Calculated properties

We ran r2SCAN+U on α-NaCuPO4 and found that its modulus of the copper nuclear quadrupole coupling e²Qq/h is 81.9 MHz, its highest Cu NQR frequency is 43.7 MHz, its Vzz at the P nucleus is 1.19 ×10²¹ V/m² and its asymmetry parameter of the electric field gradient at P is 0.60.
We ran PET-OMat-S (machine-learned potential) on MgHfZn [I4mm] and found that its bulk modulus B is 72 GPa.
When cubic Rb3Bi [Fm-3m, No. 225] is calculated with r2SCAN+rVV10, the formation energy per atom is -0.48 eV/atom.
We ran DFT-r2SCAN on ordered ScIn0.25Ga0.75 [Pmm2, No. 25] and found that its net magnetic moment μ is 0.07 Bohr magnetons per atom.
When SrMnGe [P4/nmm, No. 129] (+1% [001] uniaxial strain) is calculated with DFT-PBEsol (remark: without LO-TO splitting), the highest Γ-point phonon frequency is 281 cm⁻¹.
When CaInP [P4/nmm, No. 129] is calculated with r2SCAN+rVV10, the average QTAIM charge of Ca is 1.45 e, the average QTAIM charge of In is 0.13 e and the average QTAIM charge of P is -1.58 e.
We ran r2SCAN+rVV10 on monoclinic Al2O3(100)/WN(10-10) (remark: an idealized interface; this method failed its lab check) and found that its static (relaxed-ion) inverse interfacial capacitance is -1.9 m²/F and its interface contribution to EOT (relaxed ions) is -0.7 angstrom.
When CuZr [Pm-3m, No. 221] (+3% [111] uniaxial strain) is calculated with MACE-MPA-0 (machine-learned potential), the mean atomic volume is 17.7 A^3/atom.
When C4H12N2O10Se2V2 [P2_1/c, No. 14] is calculated with DFT-HSE06, the calculated direct band gap is 4.30 eV and the calculated fundamental gap including spin–orbit effects is 4.24 eV.
We ran HSE06 + SOC on AlAs0.75Sb0.25/AlAs0.4375Sb0.5625 on InP(001) and found that its valence band discontinuity ΔEv (positive if higher in AlAs0.75Sb0.25) is -0.230 eV, its calculated band gap Eg of AlAs0.75Sb0.25 is 1.500 eV and its calculated band gap Eg of AlAs0.4375Sb0.5625 is 1.480 eV.
We ran DFT-r2SCAN on Tb3NS3 [Pnma, No. 62] (temp. 300 K) and found that its cutoff frequency for 50% of the phonon heat transport in 100 nm grains is 58 cm⁻¹ and its cutoff frequency for 90% of the phonon heat transport in 100 nm grains is 203 cm⁻¹.
We ran DFT-HSE06 on K2CaCuBr5 [Cmc2_1, No. 36] and found that its calculated direct band gap is 3.83 eV and its calculated fundamental gap including spin–orbit effects is 3.80 eV.
When AuIn3Sn [C2/m, No. 12] is calculated with DFT-r2SCAN, the density of states at the Fermi energy including spin-orbit interaction is 0.41 per eV per atom.
When K2ScSbTe3S [Pm, No. 6] is calculated with HLE17 (remark: doubtful), the conduction-band effective mass is 3.21 mₑ.
We ran r2SCAN + SOC on electron carriers in Na2BaSi2O6 [P2_1, No. 4] and found that its thermoelectric power (TEP) at 900 K with doping of 1e+18 per cubic centimetre is -536 uV/K, its thermoelectric power (TEP) at 900 K with doping of 1e+19 per cubic centimetre is -339 uV/K and its thermoelectric power (TEP) at 900 K with doping of 1e+20 per cubic centimetre is -156 uV/K.
When Ag2NiTi2Se6 [P-31m, No. 162] is calculated with DFT-r2SCAN, the energy above the ground-state hull is 52 meV/atom, the atomisation energy per atom is 3.93 eV/atom and the density ρ is 6.08 g/cm³.
When a (1 1 0)-oriented CdBeTe2 surface [Pna2_1, No. 33] is calculated with r2SCAN+rVV10, the surface energy γ is 0.42 J/m².
When Y5In2Bi2 [Cmce, No. 64] is calculated with r2SCAN+rVV10, the density of states at the Fermi energy including spin-orbit interaction is 0.41 per eV per atom.
We ran DFT-r2SCAN on Ca3CoC4 [C2/m, No. 12] and found that its shortest C–C bond length is 1.30 angstrom, its closest Co–C contact distance is 1.80 angstrom and its closest Ca–C contact distance is 2.55 angstrom.
We ran DFT-r2SCAN on Sr2GaGe [Amm2] (remark: metallic, and in good metals electrons carry most of the heat) and found that its B/G is 1.28, its vl is 4.21 km/s, its sound velocity vT (shear mode) is 2.60 km/s, its mean sound velocity vm is 2.87 km/s, its Debye temp. is 275 K and its minimum lattice contribution to the thermal conductivity is 0.54 W/mK.
We ran DFT-r2SCAN on TiTa6Rh [Amm2] and found that its reflectance (λ = 450 nm) is 52 %, its reflectance (λ = 550 nm) is 59 %, its reflectance (λ = 633 nm) is 61 % and its reflectance (λ = 650 nm) is 62 %.
We ran DFT (LDA) on MgZr3C [Pm-3m, No. 221] and found that its lowest Γ-point phonon frequency excluding acoustic modes (imaginary reported as negative) is 173.9 cm⁻¹.
When ZnSiAsP [I2_12_12_1, No. 24] is calculated with DFT-r2SCAN, the na is 3.182, the refractive index nb (E ∥ b) is 3.180 and the refractive index nc (E ∥ c) is 3.209.
When C6H4CuN6O2 [P2_1/m, No. 11] is calculated with r2SCAN+rVV10, the energy above the ground-state hull is 302 meV/atom, the atomisation energy per atom is 5.03 eV/atom and the density ρ is 1.95 g/cm³.